Rh2PdIn3Ge4 (I4/mmm, no. 139) | r2SCAN with the coupling to phonons | linear specific heat coefficient at the r2SCAN level: 6.92 mJ/(mol K²)
lanthanum platinum borocarbide (I4/mmm, no. 139) | r2SCAN with the coupling to phonons | linear specific heat coefficient at the r2SCAN level: 9.00 mJ/(mol K²)
ZrNb2C3 (P63/mmc) | r2SCAN with the coupling to phonons | linear specific heat coefficient at the r2SCAN level: 6.49 mJ/(mol K²)
Pd4AuB (C2/c, no. 15) | r2SCAN with the coupling to phonons | linear specific heat coefficient at the r2SCAN level: 4.97 mJ/(mol K²)
CaPd4Si2 (P42/mnm, no. 136) | r2SCAN with the coupling to phonons | linear specific heat coefficient at the r2SCAN level: 11.82 mJ/(mol K²)
La6TcCo (P-31m, no. 162) | r2SCAN with the coupling to phonons | linear specific heat coefficient at the r2SCAN level: 32.29 mJ/(mol K²)
yttrium monocarbide (C2/m, no. 12) | r2SCAN with the coupling to phonons | linear specific heat coefficient at the r2SCAN level: 2.85 mJ/(mol K²)
V5ReSi2 (P-4m2, no. 115) | r2SCAN with the coupling to phonons | linear specific heat coefficient at the r2SCAN level: 8.24 mJ/(mol K²)